Calculated properties

r²SCAN gives LiLaW2O8 in P-1 a cell volume V of 320.9 Å³ and a number of formula units Z of 2.
r²SCAN gives alpha-B6O a cell volume V (hexagonal axes, 42 atoms) of 307.0 Å³.
r²SCAN+D3(BJ) gives ordered Zr0.5Ti0.5Se3 in P-1, #2 a cell volume V of 364.4 Å³ and a number of atoms in the cell of 16.
r²SCAN+rVV10 gives Zn2I3Cl in C2, #5 a cell volume V of 406.4 Å³, a number of formula units Z of 2 and a volume per atom of 33.87 Å³.
r²SCAN predicts that RhAuSb4 in P2_1/c, #14 has a cell volume V of 281.3 Å³ and a number of atoms in the cell of 12.
MACE-MPA-0 (machine-learned potential) predicts that Cs2TaNbO6 in Imm2, #44 has a cell volume V of 404.6 Å³ and a number of formula units Z of 2.
r²SCAN+rVV10 predicts that Sr2MoO5 in P21/c has a cell volume V of 867.2 Å³, a number of formula units Z of 8 and a volume per atom of 13.55 Å³.
HSE predicts that Mg2SnPb3As4 in Pm, #6 has a cell volume V of 262.5 Å³ and a number of formula units Z of 1.
GGA-PBEsol gives SbInF6 in R-3, #148 (remark: doubtful: it relaxed to a cell whose proportions differ from the given one's by over 8%) a cell volume V (hexagonal axes) of 417.3 Å³ and a number of formula units Z of 3.
r²SCAN+rVV10 predicts that Na2NbI6 in P321, #150 has a cell volume V (Z = 3) of 1007 Å³.
r²SCAN+rVV10 gives Hf4As3Te2 in R3m a cell volume V (hexagonal axes) of 621.5 Å³ and a number of formula units Z of 3.
r²SCAN predicts that SiO2 in C2/m, #12 has a cell volume V (96 atoms) of 1897 Å³ and a volume per atom of 19.76 Å³.
MS-B86bl gives Hf2TiPt9 in P-3m1 a cell volume V (12 atoms) of 185.7 Å³.
r²SCAN gives BaPbSe3 in C2/m a cell volume V (Z = 4) of 696.1 Å³.
HISS predicts that PtGe2 in Pnnm has a cell volume V of 103.6 Å³ and a number of atoms in the cell of 6.
r²SCAN gives Ag2Co(SO4)F3 in P1, #1 a cell volume V of 141.1 Å³, a number of atoms in the cell of 11 and a volume per atom of 12.83 Å³.